First-principles data

Calculations on IrRhO4 (Cmmm) with r²SCAN yield a real relative permittivity (n² − k²) at 633 nm of 3.1 and an ε″(633 nm) of 5.1.